Computed values

Q: What does r2SCAN with HSE06 band edges give for Li on Be's site in BeO (space group P42/mnm) (in the growth that favours it most) (remark: further charges may be stable)?
A: The formation energy with Fermi level at valence band top (charge 0) is 1.64 eV and the formation energy with Fermi level at valence band top (charge -1) is 3.58 eV.

Task: estimate the r2SCAN with HSE06 band edges result for Cr replacing Mg in brannerite-type magnesium metavanadate (in the growth environment that most promotes this defect) (remark: further charges may be stable).
Answer: formation energy with Fermi level at valence band top (charge +4) -5.44 eV, formation energy with Fermi level at valence band top (charge +3) -4.25 eV, formation energy with Fermi level at valence band top (charge +2) -3.10 eV, formation energy with Fermi level at valence band top (charge +1) -2.00 eV and formation energy with Fermi level at valence band top (charge 0) 1.02 eV

Q: What does r2SCAN with HSE06 band edges give for Li replacing Cd in wurtzite-stannite Cu2CdSiS4 (in the growth environment that most promotes this defect)?
A: The formation energy with Fermi level at valence band top (charge 0) is 0.82 eV and the formation energy with Fermi level at valence band top (charge -1) is 0.95 eV.

Q: What does r2SCAN with HSE06 band edges give for a Ca vacancy in hexagonal CaCuP (space group P6_3/mmc, No. 194) (in the growth environment that most promotes this defect)?
A: The formation energy with Fermi level at valence band top (charge 0) is 0.54 eV, the formation energy with Fermi level at valence band top (charge -1) is 0.55 eV and the formation energy with Fermi level at valence band top (charge -2) is 0.59 eV.

Task: estimate the r2SCAN with HSE06 band edges result for a S vacancy in tetragonal SrLa2S2F4 (space group I4/mmm, No. 139) (in the growth environment that most promotes this defect) (remark: further charges may be stable).
Answer: formation energy with Fermi level at valence band top (charge +2) -3.63 eV and formation energy with Fermi level at valence band top (charge +1) -1.52 eV

Q: What does r2SCAN with HSE06 band edges give for Fe replacing Y in rhombohedral YBiO3 (space group R3c, No. 161) (in the growth environment that most promotes this defect) (remark: further charges may be stable)?
A: The formation energy with Fermi level at valence band top (charge -1) is 3.82 eV and the formation energy with Fermi level at valence band top (charge -2) is 7.34 eV.

Task: estimate the r2SCAN with HSE06 band edges result for a P vacancy in orthorhombic ZnSiAsP (space group I2_12_12_1, No. 24) (in the growth environment that most promotes this defect).
Answer: formation energy with Fermi level at valence band top (charge +1) 1.75 eV, formation energy with Fermi level at valence band top (charge 0) 2.46 eV and formation energy with Fermi level at valence band top (charge -1) 3.52 eV

Task: estimate the r2SCAN+rVV10 with HSE06 band edges result for a Mo-on-Te antisite in orthorhombic ZnMoTeO6 (space group P2_12_12, No. 18) (in the growth environment that most promotes this defect) (remark: further charges may be stable).
Answer: formation energy with Fermi level at valence band top (charge +2) -2.42 eV, formation energy with Fermi level at valence band top (charge 0) 2.29 eV and formation energy with Fermi level at valence band top (charge -1) 5.45 eV